Calculated properties

## triclinic Br11Cu2Li4Na3 [P-1]
r2SCAN results
volume of the conventional unit cell (Z = 1): 517.6 Å³